Calculated properties

* GaAl2Bi3 (space group No. 44): PBEsol unit cell volume (12 atoms) 382.9 Å³, volume per atom 31.91 Å³
* Co3Pd (space group No. 47): MACE-MPA-0 (machine-learned potential) conventional cell volume (4 atoms) 48.95 Å³
* HfAu3 (space group I4/mmm): r2SCAN unit cell volume (8 atoms) 144.3 Å³
* B1 indium phosphide: r2SCAN unit cell volume (8 atoms) 166.0 Å³
* Ga3AlN4 (space group Pm): MACE-MPA-0 (machine-learned potential) unit-cell volume (8 atoms) 91.52 Å³
* Mn2TlAsTe (space group No. 107): HSE06 cell volume (Z = 2) 275.8 Å³, volume per atom 27.58 Å³
* Ga3TeSe2 (space group No. 12): HSE06+D3 unit cell volume 653.3 Å³, number of atoms in the cell 24, volume per atom 27.22 Å³
* brownmillerite-type dicalcium ferrite: LAK unit-cell volume 454.7 Å³, number of formula units Z 4